First-principles data

Within revPBE+D3, potassium tetraborate (K2B4O7) (P-1) is found to have a cell volume (Z = 4) of 633.4 Å³.
A15 trivanadium silicide was studied in AM05, where its cell volume V (8 atoms) equals 100.2 Å³ and its volume per atom equals 12.53 Å³.
Hg3Zn3S5Se (P3m1) was studied in GGA-PBEsol (remark: doubtful: two programs disagree under PBEsol), where its cell volume V equals 272.1 Å³ and its number of formula units Z equals 1.
Within GGA-PBEsol, TiCd (P4/nmm) is found to have a unit-cell volume (4 atoms) of 72.74 Å³ and a volume per atom of 18.19 Å³.